DFT results

compound & symmetry & method & density ρ [g/cc] & signed distance to the hull of all other phases (positive above) [meV per atom] & atomisation energy per atom [eV atom⁻¹] & experimental value \\
\hline
Ce2Si2O7 & P21/c & r2SCAN & 4.80 & 6 & 6.82 & density = 4.84 g/cm³ (type G (pseudo-orthorhombic, P21/n), powder, X-ray density) \\